Calculated properties

r²SCAN+rVV10 predicts that RuLaGeO (space group P4/nmm) has a shear modulus of 42.4 GPa, a Young's modulus of 111 GPa, a Poisson ratio of 0.31, a density of 7.44 g/cm³, a hydrostatic bulk modulus of 92.1 GPa and a universal anisotropy index of 0.94. r2SCAN meta-GGA gives La2Ir2Ga (space group C2/c) a shear modulus of 25.6 GPa, a Young's modulus of 71.0 GPa, a Poisson ratio of 0.39, a density of 10.9 g/cm³, a hydrostatic bulk modulus of 105 GPa and a universal anisotropy index of 0.20. r²SCAN+rVV10 predicts that Y3Ge4SiBr (space group Pmmn) has a shear modulus of 47 GPa and a Young's modulus of 113 GPa. r2SCAN meta-GGA gives Pd4Hf3Sc (space group Pm) a shear modulus of 30.8 GPa, a Young's modulus of 86.3 GPa, a Poisson ratio of 0.40, a density of 11.2 g/cm³, a hydrostatic bulk modulus of 139 GPa and a universal anisotropy index of 1.6.